Simulation summary

With r²SCAN+U, we obtain for FeO3 (C2/m) a magnetic moment of 0.00 μB/formula unit.

With r²SCAN+rVV10, we obtain for TlBiO2 (C2/c) a net magnetic moment of 0.00 μB per formula unit.

Calculations on Ni<sub>5</sub>Pt (Pmmm, No. 47) with DFT (PBEsol) (remark: another spin order may be lower) yield a net moment of 3.66 μB/formula unit.

With r²SCAN+rVV10, we obtain for CuSi2O5 (Imm2) a total spin moment of 0.00 μB per formula unit.